Compound & Space group & Functional & Resistivity ρ at 300 K [μΩ cm] \\
\hline
intermetallic Lu$_{2}$Ga & I4/mmm & DFT (PBEsol) & 40.6 \\
heazlewoodite-type Ni$_{3}$Se$_{2}$ & - & DFT (r2SCAN) & 17.0 \\